* AuCuPd2Sc2 in Amm2, No. 38: DFT-HSE06 electronic density of states near the Fermi level (within about 0.2 eV) 0.477 states/eV per atom
* HfLi2Br6 in P-31c, No. 163: r²SCAN+rVV10 zz component of the Hf electric-field-gradient tensor in its principal axis system 0.23 ×10²¹ V/m², asymmetry parameter η of the Hf EFG tensor 0.00, Hf NQCC (absolute value) 19.1 MHz, highest Hf NQR frequency 4.10 MHz, zz component of the Br electric-field-gradient tensor in its principal axis system 11.9 ×10²¹ V/m², asymmetry parameter η of the Br EFG tensor 0.07
* MoCuO4 in C2/m, No. 12: DFT-r2SCAN enthalpy of formation -1.57 eV atom⁻¹; vs experimental value: MoCuO4 (P-1): formation enthalpy = -225 kcal/mol, or -1.63 eV/atom (298 K)
* cubic BAs (111)B covered by rhombohedral RbLaO2 (0001), fit 2: r²SCAN+rVV10 with HSE06 band edges valence band step from BAs to RbLaO2 -1.01 eV, conduction band step from BAs to RbLaO2 1.99 eV
* ZrTiF6 in Fm-3m: r²SCANh highest magnetic moment on any atom 1.37 μB, μ_0M_s 0.00 T, energy gain of the FM state over the most stable alternative spin configuration -3 meV per magnetic atom
* YCu9Ag2 in R-3m: DFT-r2SCAN energy width ΔE of the hyperbolic window 0.00 eV, mean imaginary part of the interband dielectric function from 800 to 2500 nm 53
* In4CrCl6 in P4/mnc: r²SCAN+U+rVV10 zz component of the In electric-field-gradient tensor in its principal axis system 4.05 ×10²¹ V/m², asymmetry parameter η of the In EFG tensor 0.92, In NQCC (absolute value) 75.5 MHz, highest In NQR frequency 11.7 MHz, zz component of the Cr electric-field-gradient tensor in its principal axis system 8.77 ×10²¹ V/m², asymmetry parameter η of the Cr EFG tensor 0.00
* Ir (001)–YTaO4 (010) interface: r²SCAN+rVV10 (remark: this method failed a lab check: a work of adhesion's change between two substrates) interfacial work of separation 1.16 J/m^2, work of adhesion (capped at twice the metal surface energy) 1.16 J/m^2, angle of contact 132 deg